| Compound | Space group | Functional | Cell volume V (16 atoms) [Å³] | Volume per atom [Å³] |
|---|---|---|---|---|
| hexagonal pentavanadium trisilicide | #193 | PBEsol | 205.8 | 12.86 |